Computed values

Crystal	Symmetry	System	Theory	Calculated bandgap energy [eV]
manganese cobalt silicide MnCoSi	No. 62	-	rVV10	0.00
gallium bismuth phosphide Ga2BiP	No. 122	-	DFT-HSE06	0.44
tantalum gallium boride Ta4GaB	No. 124	-	rSCAN	0.00
magnesium mercury oxide MgHgO2	No. 166	-	DFT-HSE06	3.21
NbBrCl3	No. 12	-	r2SCAN+rVV10	1.21
Ba-Pd-Ga compound BaPd2Ga	No. 166	(11-20) face, thickness t = 8.8 Å	r2SCAN+SOC	0.00
LiLaAmSbO6	P-1	-	DFT-r2SCAN	0.53
trigonal Rb2GeF6	-	-	r2SCAN+D3(BJ)	7.10
CsCoC4O4	I-4	-1.5% biaxial strain in the (001) plane	DD-r2SCANH	6.63
cesium barium arsenide CsBaAs3	No. 12	-	DFT-HSE06	1.08
Co-Pt-Ni compound CoPt2Ni5	No. 139	under uniaxial strain of +1.5% in the [001] direction	OFR2	0.00
vanadium tin antimonide V6SnSb	No. 200	-	DFT (LDA)	0.00